Simulation summary

Q: What does DFT-r2SCAN give for FeAl15Sn8O32 (P1)?
A: The unit cell volume is 791.8 Å³, the number of atoms in the cell is 56 and the volume per atom is 14.14 Å³.

Task: estimate the SevenNet-l3i5 (machine-learned potential) result for rhombohedral In2ZnSiO6 (R-3).
Answer: volume of the unit cell (hexagonal axes, Z = 3) 325.2 Å³ and volume per atom 10.84 Å³

Task: estimate the DFT-PBE result for monoclinic PbBaSO5 (Cm).
Answer: cell volume V (32 atoms) 570.2 Å³

Task: estimate the DFT-r2SCAN result for tetragonal PdRh5Fe2 (I4/mmm).
Answer: unit cell volume (16 atoms) 218.0 Å³

Task: estimate the HSE06+D3 result for MoSeS (P63mc).
Answer: cell volume 106.0 Å³, number of atoms in the cell 6 and volume per atom 17.66 Å³

Q: What does PBE0+SOC give for tetragonal MgK2SiTe4 (I-4)?
A: The unit cell volume is 595.3 Å³, the number of atoms in the cell is 16 and the volume per atom is 37.20 Å³.

Q: What does PET-MAD-S 1.6+D3(BJ) (machine-learned potential) give for tetragonal In4GeSb2Se (I-42m)?
A: The cell volume V (16 atoms) is 506.7 Å³.

Task: estimate the PET-MAD-S 1.6 (machine-learned potential) result for monoclinic Fr2SbAs2 (C2/m).
Answer: cell volume V 944.2 Å³ and number of atoms in the cell 20

Task: estimate the LAK result for paraguanajuatite (Bi2Se3).
Answer: unit-cell volume (hexagonal axes) 478.9 Å³ and number of formula units Z 3

Task: estimate the PET-OMat-S (machine-learned potential) result for triclinic Al2GaInB2P6 (P1).
Answer: conventional cell volume 218.1 Å³, number of formula units Z 1 and volume per atom 18.17 Å³

Q: What does DFT-PBEsol give for ScV2N (Cmmm)?
A: The unit cell volume is 102.4 Å³ and the number of formula units Z is 2.

Task: estimate the PET-OMat-S (machine-learned potential) result for CuAgZnSiTe4 (I-4).
Answer: unit cell volume 463.9 Å³, number of atoms in the cell 16 and volume per atom 29.00 Å³

Q: What does DFT (LDA) give for Ca6Si2SO (C2/m)?
A: The unit-cell volume is 455.9 Å³, the number of formula units Z is 2 and the volume per atom is 22.80 Å³.

Task: estimate the PET-OMAD-S (machine-learned potential) result for In2AlBN4 (R3m).
Answer: cell volume V (hexagonal axes) 282.6 Å³, number of atoms in the cell 24 and volume per atom 11.78 Å³

Task: estimate the HSEsol result for rhombohedral CaTlF3 (R3c).
Answer: unit-cell volume (hexagonal axes, Z = 6) 516.6 Å³

Task: estimate the DFT (LDA) result for In3P2As (Imm2).
Answer: volume of the unit cell (Z = 2) 305.6 Å³

Q: What does SCAN give for orthorhombic MoNb (Cmmm)?
A: The volume of the unit cell (4 atoms) is 66.22 Å³.

Q: What does DFT-r2SCAN give for orthorhombic Y2BaTe4 (Pnma)?
A: The unit cell volume is 1007 Å³ and the number of formula units Z is 4.

Q: What does DFT-r2SCAN give for rhombohedral Al4Hf3C6 (R-3m)?
A: The cell volume (hexagonal axes) is 464.5 Å³ and the number of atoms in the cell is 39.

Q: What does DFT-r2SCAN give for Al4GeC2 (P63/mmc)?
A: The unit cell volume (14 atoms) is 200.2 Å³ and the volume per atom is 14.30 Å³.

Task: estimate the rev-vdW-DF2 result for Janus SnSSe (P3m1).
Answer: cell volume V (3 atoms) 74.14 Å³ and volume per atom 24.71 Å³

Q: What does DFT-r2SCAN give for tetragonal Tl2Na2SiO4 (I-42m)?
A: The conventional cell volume is 337.7 Å³ and the number of formula units Z is 2.

Task: estimate the DFT (LDA) result for monoclinic GaB3As2PSb (Cm).
Answer: unit cell volume (Z = 2) 253.2 Å³ and volume per atom 15.82 Å³

Task: estimate the DFT-r2SCAN result for tetragonal RhZrHf2 (P4/mmm).
Answer: cell volume V 79.04 Å³ and number of formula units Z 1

Q: What does r2SCAN+D3(BJ) give for monoclinic Ga2SeS (P2/m)?
A: The volume of the conventional unit cell is 184.5 Å³ and the number of formula units Z is 2.

Task: estimate the DFT-r2SCAN result for monoclinic HfAg2SSe2 (C2/m).
Answer: unit cell volume 558.9 Å³, number of atoms in the cell 24 and volume per atom 23.29 Å³

Q: What does DFT-r2SCAN give for orthorhombic Al2YLuO6 (Pmc21)?
A: The cell volume is 201.2 Å³ and the number of atoms in the cell is 20.

Task: estimate the PET-OMat-S (machine-learned potential) result for Ir3MnN (Pm-3m) (remark: not the ground state).
Answer: volume of the conventional unit cell (Z = 1) 68.21 Å³

Task: estimate the DFT (LDA) result for tetragonal SnAu4Sb (P4mm).
Answer: unit cell volume 118.9 Å³, number of formula units Z 1 and volume per atom 19.82 Å³

Q: What does DFT-r2SCAN give for ZrTi2WC4 (C2/m)?
A: The unit cell volume is 173.3 Å³ and the number of formula units Z is 2.

Task: estimate the DFT-r2SCAN result for ScMn7Co16Si8 (Fm-3m).
Answer: unit cell volume 1416 Å³ and number of atoms in the cell 128

Task: estimate the DFT-r2SCAN result for hexagonal GaInV4C2 (P-6m2).
Answer: cell volume V 100.1 Å³ and number of atoms in the cell 8